Computed values

When MnV$_2$Se$_4$S$_2$ (R3m, #160) is calculated with r²SCAN+rVV10, the logarithmic volume derivative of the magnetic moment is 0.49 and the hydrostatic bulk modulus is 33.9 GPa.